DFT results

With r2SCAN, we obtain for Ga2Te5 [I4/m, No. 87] a band gap's slope at 300 K (by vibrations at a fixed lattice) of -0.49 meV/K, a band gap's zero point shift (by vibrations at a fixed lattice) of -49 meV and a band gap's shift at 300 K (by vibrations at a fixed lattice) of -166 meV. With r2SCAN, we obtain for ScAlO3 perovskite a band gap's slope at 300 K of -0.59 meV/K, a band gap's zero point shift of -682 meV, a band gap's shift at 300 K of -764 meV, a band gap's change from 0 to 300 K of -82 meV and a mean electronic permittivity of 4.10. Calculations on GeSi7 [P-43m, No. 215] with r2SCAN yield a band gap's slope at 300 K (by thermal expansion) of 0.01 meV/K, a band gap's zero point shift (by thermal expansion) of 9 meV and a band gap's shift at 300 K (by thermal expansion) of 10 meV. With r2SCAN, we obtain for Rb6AlSb3 [P2_1/m, No. 11] (remark: The slope is steeper than 3 meV/K, far beyond any that we have tested, so it's doubtful; By 300 K the gap moves by over half of itself, which is too much for a theory of second order) a band gap's slope at 300 K of -3.13 meV/K, a band gap's zero point shift of -205 meV, a band gap's shift at 300 K of -1015 meV, a band gap's change from 0 to 300 K of -810 meV, a mean electronic permittivity of 6.10 and a mean static permittivity of 10.9.